DFT results

| crystal | symmetry | method | result |
|---|---|---|---|
| KTa(PO₄)₂ | P3̄, no. 147 | r²SCAN | field gradient Vzz (K) 2.40 ×10²¹ V/m²; field gradient's asymmetry (K) 0.00; quadrupole coupling size (K) 3.50 MHz; highest NQR line (K) 1.75 MHz; field gradient Vzz (Ta) -1.71 ×10²¹ V/m²; field gradient's asymmetry (Ta) 0.00 |
| Ba₂Ga₃Al₄Sn | P4̄m2, no. 115 | r²SCAN | field gradient Vzz (Ba) 3.52 ×10²¹ V/m²; field gradient's asymmetry (Ba) 0.35; quadrupole coupling size (Ba) 20.1 MHz; highest NQR line (Ba) 10.2 MHz; field gradient Vzz (Sn) -14.4 ×10²¹ V/m²; field gradient's asymmetry (Sn) 0.00 |
| Zn(NH₃)CO₃ | Pna2₁, no. 33 | r2SCAN+rVV10 | field gradient Vzz (Zn) 4.23 ×10²¹ V/m²; field gradient's asymmetry (Zn) 0.84; quadrupole coupling size (Zn) 12.5 MHz; highest NQR line (Zn) 3.39 MHz; field gradient Vzz (C) 2.92 ×10²¹ V/m²; field gradient's asymmetry (C) 0.11 |
| Rb₂AmCl₅ | Pnma, no. 62 | r2SCAN+rVV10 | field gradient Vzz (Rb) 2.16 ×10²¹ V/m²; field gradient's asymmetry (Rb) 0.93; quadrupole coupling size (Rb) 6.96 MHz; highest NQR line (Rb) 3.95 MHz |
| RbTl(HF₂)₂ | I422, no. 97 | r²SCAN | field gradient Vzz (H) 0.79 ×10²¹ V/m²; field gradient's asymmetry (H) 0.04; quadrupole coupling size (H) 0.054 MHz; highest NQR line (H) 0.041 MHz; field gradient Vzz (F) 9.67 ×10²¹ V/m²; field gradient's asymmetry (F) 0.20 |
| UCdBi2 | P4/mmm | r2SCAN+rVV10 | field gradient Vzz (Cd) 3.95 ×10²¹ V/m²; field gradient's asymmetry (Cd) 0.22; field gradient Vzz (Bi) 91.3 ×10²¹ V/m²; field gradient's asymmetry (Bi) 0.34; quadrupole coupling size (Bi) 932 MHz; highest NQR line (Bi) 154 MHz |
| Ca2LaPt2 | P21/m | r²SCAN | field gradient Vzz (La) 14.2 ×10²¹ V/m²; field gradient's asymmetry (La) 0.09; quadrupole coupling size (La) 70.7 MHz; highest NQR line (La) 15.1 MHz |
| RhIn3 | Pnma | r²SCAN | field gradient Vzz (Rh) -0.62 ×10²¹ V/m²; field gradient's asymmetry (Rh) 0.47 |